DFT results

[r2SCAN] TiAl2 (P6_222, no. 180): volume of the conventional unit cell (Z = 3) = 149.8 Å³
[HSE06+D3] Co4Nb2O9 (P-3c1, no. 165) (remark: D3 may have made this false): volume of the conventional unit cell (Z = 2) = 319.2 Å³
[r2SCAN] PbSnSTe (P2_1/m, no. 11): volume of the conventional unit cell (Z = 2) = 238.1 Å³
[r2SCAN] Ba3LaCu4 (P4/mmm): volume of the conventional unit cell = 230.7 Å³, number of atoms in the cell = 8
[r2SCAN] Ga2PAs (P-4m2): volume of the conventional unit cell = 171.7 Å³, number of formula units Z = 2, volume per atom = 21.46 Å³
[vdW-DF] AgAl7 (Fm-3m, no. 225): volume of the conventional unit cell (Z = 4) = 555.8 Å³
[PET-OMat-S+D3(BJ) (machine-learned potential)] high tridymite (silica): volume of the conventional unit cell = 206.0 Å³, number of formula units Z = 4
[PET-OMAD-S+D3(BJ) (machine-learned potential)] Li5NbO5 (C2/m): volume of the conventional unit cell (Z = 2) = 204.6 Å³
[r2SCAN] PbSnBeSe3 (P2_1/m, no. 11): volume of the conventional unit cell (12 atoms) = 337.9 Å³, volume per atom = 28.16 Å³
[PBEsol] Mn12AlGa3 (Im-3m): volume of the conventional unit cell = 368.7 Å³, number of atoms in the cell = 32
[r2SCAN+U] Sr4Mn3O9 (I4mm, no. 107): volume of the conventional unit cell (32 atoms) = 407.0 Å³, volume per atom = 12.72 Å³
[MACE-MPA-0+D3(BJ) (machine-learned potential)] Sb2As2Se3Te3 (R3m, no. 160): volume of the conventional unit cell (hexagonal axes) = 805.1 Å³, number of formula units Z = 3